HSE06 predicts that O_i in amorphous aluminum-silicon-oxygen (25 at.% Al, 12.5 at.% Si and 62.5 at.% O) (mean over sites) (remark: this method missed its lab check; a learned potential made the glass; HSE06 spreads holes too much in silica; only 1 of 6 sites gave a value) has a vertical level above valence band (charge 0 to -1) of 6.22 eV and a vertical level below conduction band (charge 0 to -1) of -0.65 eV.
HSE06 gives Cl_i in amorphous silicon-nitrogen-oxygen (36.4 at.% Si, 18.2 at.% N and 45.5 at.% O) (mean over sites) (remark: this method missed its lab check in oxides; a learned potential made the glass; HSE06 spreads holes too much in silica) a vertical level above valence band (charge +1 to 0) of 4.59 eV, a vertical level below conduction band (charge +1 to 0) of 0.94 eV, a vertical level above valence band (charge 0 to -1) of 3.13 eV and a vertical level below conduction band (charge 0 to -1) of 2.41 eV.
HSE06 gives Ag_i in amorphous germanium-oxygen (33.3 at.% Ge and 66.7 at.% O) (mean over sites) (remark: this method missed its lab check; a learned potential made the glass; often inside a band) a vertical level above valence band (charge 0 to -1) of 5.12 eV and a vertical level below conduction band (charge 0 to -1) of 0.11 eV.
HSE06 predicts that interstitial N in amorphous Ga2O3 (mean over sites) (remark: this method missed its lab check; a learned potential made the glass; only 3 of 6 sites gave a value) has a vertical level above valence band (charge -2 to -1) of 0.60 eV and a vertical level below conduction band (charge -2 to -1) of 3.19 eV.
HSE06 gives Pb_Si in amorphous silicon-oxygen (33.3 at.% Si and 66.7 at.% O) (mean over sites) (remark: this method missed its lab check; a learned potential made the glass; HSE06 spreads holes too much in silica) a vertical level above valence band (charge +1 to 0) of 2.18 eV, a vertical level below conduction band (charge +1 to 0) of 5.31 eV, a vertical level above valence band (charge 0 to -1) of 5.85 eV, a vertical level below conduction band (charge 0 to -1) of 1.64 eV, a vertical level above valence band (charge -1 to 0) of 2.58 eV and a vertical level below conduction band (charge -1 to 0) of 4.92 eV.
HSE06 predicts that V_O in amorphous lanthanum-silicon-oxygen (18.2 at.% La, 18.2 at.% Si and 63.6 at.% O) (mean over sites) (remark: this method missed its lab check; a learned potential made the glass) has a vertical level above valence band (charge -1 to 0) of 3.78 eV, a vertical level below conduction band (charge -1 to 0) of 2.06 eV, a vertical level above valence band (charge -2 to -1) of 3.40 eV and a vertical level below conduction band (charge -2 to -1) of 2.44 eV.